Simulation summary

optPBE-vdW predicts that AgCuIn2Se2Te2 (C2) has a volume of the unit cell (16 atoms) of 488.2 Å³ and a volume per atom of 30.51 Å³.
r²SCAN gives strontium magnesium tantalate (Sr3MgTa2O9) (P-3c1) a volume of the unit cell of 384.0 Å³, a number of atoms in the cell of 30 and a volume per atom of 12.80 Å³.
r2SCAN+rVV10 predicts that BaCaN (F-43m) has a volume of the unit cell (48 atoms) of 1338 Å³.
r²SCAN gives La4Zn3In (R-3m) a volume of the unit cell (hexagonal axes) of 664.1 Å³, a number of formula units Z of 3 and a volume per atom of 27.67 Å³.
GGA-PBE predicts that Sc4Al3Cu (Im-3m) has a volume of the unit cell (16 atoms) of 304.8 Å³.
B3LYP predicts that AuTeI (P21/c) (remark: it relaxed far from the starting structure) has a volume of the unit cell of 744.8 Å³ and a number of formula units Z of 4.
PBE+D3 predicts that zinc-blende ZnS (F-43m) has a volume of the unit cell (8 atoms) of 156.9 Å³.
PET-MAD-S 1.6 (machine-learned potential) gives Ba4P2IBr (P2/m) a volume of the unit cell of 312.3 Å³, a number of formula units Z of 1 and a volume per atom of 39.03 Å³.
GGA-PBE predicts that Mo6AlIn (Pm-3) has a volume of the unit cell of 128.6 Å³, a number of formula units Z of 1 and a volume per atom of 16.07 Å³.
r²SCAN predicts that Pd4SbP (Cmc21) has a volume of the unit cell of 391.0 Å³, a number of formula units Z of 4 and a volume per atom of 16.29 Å³.
GGA-PBEsol predicts that Ru3Pd3Al5In (Cmm2) has a volume of the unit cell (Z = 2) of 339.4 Å³ and a volume per atom of 14.14 Å³.
GGA-PBE predicts that Ga4Sb3P (P-43m) has a volume of the unit cell of 220.1 Å³ and a number of formula units Z of 1.
r2SCAN+rVV10 predicts that SnNbTe2 (P-6m2) has a volume of the unit cell of 112.6 Å³ and a number of formula units Z of 1.
PBE+D3(BJ) predicts that B3 aluminum arsenide has a volume of the unit cell (Z = 4) of 183.3 Å³ and a volume per atom of 22.91 Å³.
GGA-PBEsol gives In3GaN3Sb (Cm) a volume of the unit cell (16 atoms) of 309.7 Å³ and a volume per atom of 19.36 Å³.
GGA-PBE predicts that B2NP (P3m1) has a volume of the unit cell (Z = 1) of 35.40 Å³.
GGA-PBEsol gives ZrTaGe2 (Pmmm) a volume of the unit cell (Z = 1) of 69.85 Å³.
HSE gives Na2LaAg(BO3)2 (P21/c) a volume of the unit cell (48 atoms) of 621.6 Å³.
r2SCAN+rVV10 predicts that SrAu2GeSe4 (I222) has a volume of the unit cell of 422.4 Å³ and a number of atoms in the cell of 16.
SevenNet-l3i5 (machine-learned potential) gives Sr2Au3Sb3O8 (R32) a volume of the unit cell (hexagonal axes, 48 atoms) of 762.0 Å³.
r²SCAN gives CoIBr (Pna21) a volume of the unit cell of 411.4 Å³ and a number of atoms in the cell of 12.
SCAN+rVV10 predicts that HgPbTe2 (P4/mmm) has a volume of the unit cell (4 atoms) of 122.1 Å³.
SevenNet-0 (machine-learned potential) predicts that Ta2Mo3Fe (R-3m) has a volume of the unit cell (hexagonal axes) of 288.2 Å³ and a number of formula units Z of 3.
r²SCAN predicts that MnFe2Ge3 (Cmmm) has a volume of the unit cell of 176.6 Å³, a number of formula units Z of 2 and a volume per atom of 14.72 Å³.